Calculated properties

## Y₂NbVO₈ in I-4m2
PET-MAD-S 1.6 (machine-learned potential) results
unit cell volume: 334.8 Å³
number of formula units Z: 2

## Nb₆GaAl in P-6m2
DFT-PBEsol results
unit cell volume: 135.7 Å³
number of atoms in the cell: 8

## Al₅NPAs₃ in Imm2
DFT-PBEsol results
cell volume: 383.2 Å³
number of formula units Z: 2
volume per atom: 19.16 Å³

## LiNi2F6 in P42nm
PBE+U results
volume of the conventional unit cell (18 atoms): 196.0 Å³

## Ir₅Au in P2/m
DFT-r2SCAN results
conventional cell volume: 88.83 Å³
number of atoms in the cell: 6
volume per atom: 14.81 Å³

## MgFePt₂ in P4/mmm
DFT-HSE06 results
unit cell volume: 59.90 Å³
number of atoms in the cell: 4

## Fe3MnPtNi in P3m1
MACE-MPA-0 (machine-learned potential) results
volume of the conventional unit cell: 75.57 Å³
number of atoms in the cell: 6

## bcc elemental sodium
DFT-PBEsol results
cell volume V: 72.58 Å³
number of atoms in the cell: 2

## In₃Se in R-3m
DFT-PBEsol results
unit cell volume (hexagonal axes): 310.5 Å³
number of atoms in the cell: 12

## HfGaSb in P4/nmm
PET-OMat-S (machine-learned potential) results
unit cell volume: 129.9 Å³
number of formula units Z: 2

## TbCd₂ in P6/mmm
DFT-PBE results
volume of the unit cell (3 atoms): 74.37 Å³

## GaAlNAs in R3m
DFT-r2SCAN results
unit cell volume (hexagonal axes): 193.6 Å³
number of formula units Z: 3

## TlAg3O3 in R3m
DFT-r2SCAN results
unit-cell volume (hexagonal axes, Z = 3): 364.1 Å³

## cuprous selenide in Cmcm
DFT-r2SCAN results
unit cell volume: 214.0 Å³
number of formula units Z: 4

## RuOF₃ in C2
DFT-r2SCAN results
cell volume (Z = 4): 244.6 Å³

## LaAlSn₂ in P-3m1
DFT-HSE06 results
cell volume: 224.9 Å³
number of formula units Z: 2
volume per atom: 28.11 Å³

## Ta₂W₃ in R-3m
DFT-PBEsol results
unit cell volume (hexagonal axes, 15 atoms): 245.0 Å³

## lithium zinc phosphide in F-43m
PET-OMAD-S (machine-learned potential) results
volume of the conventional unit cell (12 atoms): 182.4 Å³

## LuMnNiGe₂ in I-4m2
DFT-r2SCAN results
remark: doubtful
unit cell volume: 163.8 Å³
number of atoms in the cell: 10

## CrNbO4 in I41md
r²SCAN+U results
volume of the conventional unit cell: 261.6 Å³
number of formula units Z: 4

## rutile TiO2 in P42/mnm
PET-MAD-S 1.6 (machine-learned potential) results
cell volume (Z = 2): 62.40 Å³

## BaAuF in Pnma
DFT-r2SCAN results
conventional cell volume: 286.3 Å³
number of atoms in the cell: 12

## IrSb₂ in Fm-3m
DFT-PBEsol results
unit cell volume (Z = 4): 264.3 Å³
volume per atom: 22.02 Å³

## Sc₂HfO in P6₃/mmc
DFT-r2SCAN results
unit-cell volume: 136.8 Å³
number of formula units Z: 2
volume per atom: 17.11 Å³